{"formula": "CaSn", "sg": "Cmcm, orthorhombic", "case": "Mössbauer hyperfine parameters of 119Sn", "xc": "r2SCAN meta-GGA", "isomer shift against CaSnO3 or SnO2 (Sn) [mm/s]": 1.97, "quadrupole splitting (Sn) [mm/s]": 1.52, "field gradient Vzz (Sn) [×10²¹ V/m²]": -17.9, "field gradient's asymmetry (Sn)": 0.42}